C₁₂H₁₄CuF₃O₂ in #2
functional: r2SCAN+rVV10
m_e*[100]: 2.5 m0
electron m* at 17° relative to the c axis: 12 m0

FrAs₂ in #12
functional: r2SCAN+rVV10
electron effective mass along [010]: 0.11 m0
electron m* at 2° relative to the c axis: 0.29 m0
electron effective mass at 2° from the normal to the bc plane: 1.4 m0

C₃H₁₆As₂N₂O₈ in #15
functional: r2SCAN+rVV10
electron effective mass along [010]: 0.70 m0
electron effective mass at 11° from the normal to the bc plane: 0.73 m0
electron m* at 11° relative to the c axis: 1.2 m0

CdCr₂SnO₆ in #146
functional: r2SCAN+U
m_e* in the ab plane: 0.46 m0
effective mass of electrons along the crystallographic c axis: 0.47 m0

C18H17ClO2S in P-1
functional: r2SCAN+rVV10
electron effective mass along a direction 14° from [110]: 16 m0
electron effective mass along a direction 11° from [11̄0]: 24 m0

RbNaPtH₆ in #149
functional: r2SCAN meta-GGA
m_e* in the ab plane: 1.3 m0
effective mass of electrons along the crystallographic c axis: 0.64 m0

barium hexafluorophosphate in #115
functional: r2SCAN+rVV10
m_e* in the ab plane: 0.67 m0
effective mass of electrons along the crystallographic c axis: 0.61 m0

Ag₂PdF₄ in #139
functional: r2SCAN meta-GGA
m_e* in the ab plane: 0.76 m0
effective mass of electrons along the crystallographic c axis: 1.1 m0

Co₂Mn₃Fe(PO₄)₆ in #1
functional: r2SCAN+U
electron effective mass along a direction 3° from [101]: 0.79 m0
electron effective mass along a direction 3° from [101̄]: 1.0 m0

LiMn2P3O10 in P21/m
functional: r2SCAN+U
effective mass of electrons along the ab-plane normal: 0.48 m0
electron effective mass along [010]: 0.53 m0
m_e*[100]: 0.55 m0

KSbF5 in Cm
functional: r2SCAN meta-GGA
m_e*[100]: 1.3 m0
electron effective mass along [010]: 1.6 m0
effective mass of electrons along the ab-plane normal: 6.4 m0

K₂Ti(IO₃)₆ in #148
functional: r2SCAN meta-GGA
m_e* in the ab plane: 3.1 m0
effective mass of electrons along the crystallographic c axis: 5.8 m0

K2MgPu3O12 in P-1
functional: r2SCAN meta-GGA
electron effective mass along a direction 13° from [011̄]: 2.9 m0
electron effective mass along a direction 17° from [11̄0]: 12 m0

ZnMnP₂O₇ in #2
functional: r2SCAN+U
electron effective mass along a direction 14° from [11̄1̄]: 0.46 m0
electron m* at 9° relative to the a axis: 0.47 m0
electron effective mass along a direction 6° from [011̄]: 0.49 m0

ZnMnAs₂O₇ in #14
functional: r2SCAN+U
electron m* at 10° relative to the a–b plane normal: 0.33 m0
electron m* at 10° relative to the a axis: 0.36 m0
electron effective mass along [010]: 0.38 m0

CsLuW₂O₈ in #13
functional: r2SCAN meta-GGA
electron m* at 4° relative to the a–b plane normal: 3.2 m0
electron effective mass along [010]: 5.1 m0
electron m* at 4° relative to the a axis: 12 m0